- magnesium metasilicate (MgSiO3) [R32], 8 GPa: r²SCAN frequency of the lowest Γ-point optical mode (negative values denote imaginary frequencies) 249.7 1/cm, average lattice thermal conductivity at 300 K 25.09 W/(m·K), lattice thermal conductivity κ⊥ (normal to c) at 300 K 22.57 W/(m·K), c-axis phonon thermal conductivity κph at T = 300 K 30.15 W/(m·K), direction-averaged lattice contribution to the thermal conductivity at 300 K with every element isotopically pure 25.46 W/(m·K) [measured: MgSiO3 (enstatite, Pbca) at ambient pressure: thermal conductivity 4.5 W/(m K) (298 K, average of literature measurements, mostly 20-35 C), thermal conductivity 4.47 W/(m K) (293 K)]
- La2Rh4Ga3Ge [P-4m2]: r²SCAN average atomic basin volume of lanthanum from Bader analysis 21.1 Å^3, average atomic basin volume of rhodium from Bader analysis 21.0 Å^3, average atomic basin volume of gallium from Bader analysis 14.8 Å^3, average atomic basin volume of germanium from Bader analysis 17.1 Å^3
- Ga2SiO5 [P63/mmc]: r²SCAN ΔEf -2.13 eV per atom
- Na4Sc3RuO8 [R-3m]: HSE largest sphere-integrated Ru moment magnitude 0.69 μ_B